tetragonal strontium manganese arsenide SrMnAs2 (P4/nmm, #129) by r²SCAN → interband part of Im ε(ω) at a photon energy of 0.5 eV 27, interband part of Im ε(ω) at a photon energy of 0.75 eV 11, interband part of Im ε(ω) at a photon energy of 1 eV 4.8, interband part of Im ε(ω) at a photon energy of 1.25 eV 4.3, interband part of Im ε(ω) at a photon energy of 1.5 eV 3.9, interband part of Im ε(ω) at a photon energy of 2 eV 5.4
orthorhombic SrAgAu intermetallic (Pnma, #62) by r²SCAN → interband part of Im ε(ω) at a photon energy of 3 eV 4.7, interband part of Im ε(ω) at a photon energy of 5 eV 4.7
tetragonal YPd4Au2 intermetallic (I4/mmm, #139) by r²SCAN → interband part of Im ε(ω) at a photon energy of 0.5 eV 69, interband part of Im ε(ω) at a photon energy of 0.75 eV 56, interband part of Im ε(ω) at a photon energy of 1 eV 42, interband part of Im ε(ω) at a photon energy of 1.25 eV 29, interband part of Im ε(ω) at a photon energy of 1.5 eV 22, interband part of Im ε(ω) at a photon energy of 2 eV 18
tetragonal zirconium palladium germanide ZrPd7Ge2 (I4/mmm, #139) by r²SCAN → interband part of Im ε(ω) at a photon energy of 0.5 eV 21, interband part of Im ε(ω) at a photon energy of 0.75 eV 21, interband part of Im ε(ω) at a photon energy of 1 eV 15, interband part of Im ε(ω) at a photon energy of 1.25 eV 19, interband part of Im ε(ω) at a photon energy of 1.5 eV 25, interband part of Im ε(ω) at a photon energy of 2 eV 36
orthorhombic germanium monosulfide (Pmma, #51) by r2SCAN+rVV10 → interband part of Im ε(ω) at a photon energy of 3 eV 1.3, interband part of Im ε(ω) at a photon energy of 5 eV 11
monoclinic Cu2HgGeTe2Se2 (C2, #5) by r2SCAN+rVV10 → interband part of Im ε(ω) at a photon energy of 3 eV 8.8, interband part of Im ε(ω) at a photon energy of 5 eV 8.7
cubic CrFeAl2 intermetallic (Fm-3m, #225) by r²SCAN → interband part of Im ε(ω) at a photon energy of 0.5 eV 20, interband part of Im ε(ω) at a photon energy of 0.75 eV 20, interband part of Im ε(ω) at a photon energy of 1 eV 12, interband part of Im ε(ω) at a photon energy of 1.25 eV 6.3, interband part of Im ε(ω) at a photon energy of 1.5 eV 6.7, interband part of Im ε(ω) at a photon energy of 2 eV 11
orthorhombic Hf3NiIr2ZnAl2 (Amm2, #38) by r²SCAN → interband part of Im ε(ω) at a photon energy of 3 eV 16, interband part of Im ε(ω) at a photon energy of 5 eV 11
cubic Sc6Cu7Zn16 intermetallic (Fm-3m, #225) by r²SCAN → interband part of Im ε(ω) at a photon energy of 3 eV 9.0, interband part of Im ε(ω) at a photon energy of 5 eV 11
BaGa4Al3 (P4/mmm) by r²SCAN → interband part of Im ε(ω) at a photon energy of 3 eV 18, interband part of Im ε(ω) at a photon energy of 5 eV 4.6
cubic Ni3Ga4 intermetallic (Ia-3d, #230) by r²SCAN → interband part of Im ε(ω) at a photon energy of 3 eV 10, interband part of Im ε(ω) at a photon energy of 5 eV 12
Ca3Ni2Cu2As4 (P-3m1) by r²SCAN → interband part of Im ε(ω) at a photon energy of 0.5 eV 29, interband part of Im ε(ω) at a photon energy of 0.75 eV 11, interband part of Im ε(ω) at a photon energy of 1 eV 5.1, interband part of Im ε(ω) at a photon energy of 1.25 eV 14, interband part of Im ε(ω) at a photon energy of 1.5 eV 14, interband part of Im ε(ω) at a photon energy of 2 eV 7.9
orthorhombic calcium copper germanide Ca2CuGe6 (Amm2, #38) by r²SCAN → interband part of Im ε(ω) at a photon energy of 3 eV 13, interband part of Im ε(ω) at a photon energy of 5 eV 7.4
hexagonal Ti5Al intermetallic (P-62m, #189) by r²SCAN → interband part of Im ε(ω) at a photon energy of 3 eV 15, interband part of Im ε(ω) at a photon energy of 5 eV 5.5
rhombohedral Ti2AgAl3 intermetallic (R-3m, #166) by r²SCAN → interband part of Im ε(ω) at a photon energy of 3 eV 11, interband part of Im ε(ω) at a photon energy of 5 eV 17
monoclinic copper palladium selenide CuPdSe4 (C2/m, #12) by r²SCAN → interband part of Im ε(ω) at a photon energy of 3 eV 7.6, interband part of Im ε(ω) at a photon energy of 5 eV 2.8
tetragonal MoPt2 intermetallic (I4/mmm, #139) by r²SCAN → interband part of Im ε(ω) at a photon energy of 0.5 eV 105, interband part of Im ε(ω) at a photon energy of 0.75 eV 76, interband part of Im ε(ω) at a photon energy of 1 eV 59, interband part of Im ε(ω) at a photon energy of 1.25 eV 44, interband part of Im ε(ω) at a photon energy of 1.5 eV 40, interband part of Im ε(ω) at a photon energy of 2 eV 26
hexagonal manganese zinc indium carbide Mn4ZnInC2 (P-6m2, #187) by r²SCAN → interband part of Im ε(ω) at a photon energy of 0.5 eV 45, interband part of Im ε(ω) at a photon energy of 0.75 eV 71, interband part of Im ε(ω) at a photon energy of 1 eV 34, interband part of Im ε(ω) at a photon energy of 1.25 eV 31, interband part of Im ε(ω) at a photon energy of 1.5 eV 25, interband part of Im ε(ω) at a photon energy of 2 eV 21
A15 trichromium silicide by r²SCAN → interband part of Im ε(ω) at a photon energy of 0.5 eV 40, interband part of Im ε(ω) at a photon energy of 0.75 eV 44, interband part of Im ε(ω) at a photon energy of 1 eV 34, interband part of Im ε(ω) at a photon energy of 1.25 eV 38, interband part of Im ε(ω) at a photon energy of 1.5 eV 37, interband part of Im ε(ω) at a photon energy of 2 eV 37
monoclinic Au5Al intermetallic (C2/m, #12) by r²SCAN → interband part of Im ε(ω) at a photon energy of 0.5 eV 69, interband part of Im ε(ω) at a photon energy of 0.75 eV 50, interband part of Im ε(ω) at a photon energy of 1 eV 37, interband part of Im ε(ω) at a photon energy of 1.25 eV 23, interband part of Im ε(ω) at a photon energy of 1.5 eV 15, interband part of Im ε(ω) at a photon energy of 2 eV 8.5
monoclinic scandium niobium carbide Sc2Nb2C3 (C2/m, #12) by r²SCAN → interband part of Im ε(ω) at a photon energy of 3 eV 13, interband part of Im ε(ω) at a photon energy of 5 eV 9.7
tetragonal scandium rhodium oxide Sc3RhO (I4/mcm, #140) by r²SCAN → interband part of Im ε(ω) at a photon energy of 0.5 eV 56, interband part of Im ε(ω) at a photon energy of 0.75 eV 30, interband part of Im ε(ω) at a photon energy of 1 eV 17, interband part of Im ε(ω) at a photon energy of 1.25 eV 13, interband part of Im ε(ω) at a photon energy of 1.5 eV 12, interband part of Im ε(ω) at a photon energy of 2 eV 10
Ba2AgAu3Ga4 (P-4m2) by r²SCAN → interband part of Im ε(ω) at a photon energy of 3 eV 6.2, interband part of Im ε(ω) at a photon energy of 5 eV 6.2
cubic Li3Pd intermetallic (Fm-3m, #225) by r²SCAN → interband part of Im ε(ω) at a photon energy of 0.5 eV 38, interband part of Im ε(ω) at a photon energy of 0.75 eV 30, interband part of Im ε(ω) at a photon energy of 1 eV 25, interband part of Im ε(ω) at a photon energy of 1.25 eV 15, interband part of Im ε(ω) at a photon energy of 1.5 eV 11, interband part of Im ε(ω) at a photon energy of 2 eV 8.1